First-principles data

At the r²SCAN level, SrAu2AgZn2 in P-3m1 shows a unit cell volume of 124.2 Å³, a number of formula units Z of 1 and a volume per atom of 20.69 Å³.
At the r²SCAN level, EuPdAu4 in R3m shows a unit cell volume (hexagonal axes, Z = 3) of 352.4 Å³.
According to r²SCAN, CeMg2Ag4 in I4/mmm has a unit cell volume (14 atoms) of 287.7 Å³ and a volume per atom of 20.55 Å³.
According to HSEsol, Zr6AlGaP in P-6 has a unit cell volume of 177.0 Å³ and a number of formula units Z of 1.
According to r²SCAN, Nb2FeNiSn2 in I-42d has a unit cell volume of 421.9 Å³ and a number of formula units Z of 4.
At the GGA-PBEsol level, Cr6C5 in C2/m shows a unit cell volume (22 atoms) of 196.6 Å³.
According to GGA-PBEsol, Sc7P3 in P63mc has a unit cell volume of 380.2 Å³ and a number of atoms in the cell of 20.
At the GGA-PBEsol level, marcasite-type RuAs2 shows a unit cell volume (6 atoms) of 99.44 Å³ and a volume per atom of 16.57 Å³.
At the r²SCAN level, CaPbY4O8 in F-43m shows a unit cell volume (56 atoms) of 916.2 Å³.
According to r²SCAN+rVV10, Rb4MnZr2Cl12 in R-3m has a unit cell volume (hexagonal axes) of 1555 Å³, a number of formula units Z of 3 and a volume per atom of 27.28 Å³.
According to MACE-MPA-0 (machine-learned potential), RuAsP in Pmn2_1 has a unit cell volume (6 atoms) of 94.86 Å³ and a volume per atom of 15.81 Å³.
At the GGA-PBE level, TaTi2MoCN3 in P3m1 shows a unit cell volume (Z = 1) of 83.48 Å³.
According to GGA-PBEsol, BaHgAsF in P4/nmm has a unit cell volume (Z = 2) of 182.1 Å³.
At the GGA-PBE level, BaPbTi2O6 in Pmm2 shows a unit cell volume (Z = 1) of 140.3 Å³ and a volume per atom of 14.03 Å³.
At the LDA level, Hf2TiS6 in P-31m shows a unit cell volume of 175.9 Å³, a number of atoms in the cell of 9 and a volume per atom of 19.54 Å³.
At the r²SCAN level, Ni2Cu in Pmmn shows a unit cell volume of 64.80 Å³ and a number of formula units Z of 2.
At the LDA level, infinite-layer CaCuO2 shows a unit cell volume (Z = 1) of 44.18 Å³ and a volume per atom of 11.04 Å³.
At the r²SCAN level, Sc4C2Sb in Cmcm shows a unit cell volume of 482.2 Å³, a number of atoms in the cell of 28 and a volume per atom of 17.22 Å³.
According to MS0, Sc4AuAg3 in P4/mmm has a unit cell volume of 157.8 Å³, a number of atoms in the cell of 8 and a volume per atom of 19.72 Å³.
According to r²SCAN+rVV10, PtPb3SeTe3 in R3m has a unit cell volume (hexagonal axes) of 694.4 Å³ and a number of formula units Z of 3.
At the r²SCAN level, Sc8CoCu2 in C2/m shows a unit cell volume (22 atoms) of 439.8 Å³.
At the GGA-PBE level, HfTaGe2Si2 in C2 shows a unit cell volume of 194.7 Å³ and a number of formula units Z of 2.
According to HSE, HfPdMnGa in F-43m has a unit cell volume (Z = 4) of 241.1 Å³.
According to GGA-PBE, Cs3NbSe4 in I-43m has a unit cell volume of 685.9 Å³ and a number of formula units Z of 2.